SG4 run on monoclinic BeCdSn₂SbAs₃ (space group Cm, #8) finished: volume of the conventional unit cell (Z = 2) = 415.1 Å³
DFT (PBEsol) run on rhombohedral ordered Rb₀.₅Li₀.₅NbO₃ (space group R32, #155) finished: volume of the conventional unit cell (hexagonal axes, 30 atoms) = 369.2 Å³